DFT results

crystal; space group; theory; unit cell volume [Å³]; number of atoms in the cell
Sr-Hg-Zn-Ga compound Sr₂Hg₃ZnGa₄; P4̄m2, no. 115; DFT (PBEsol); 222.9; 10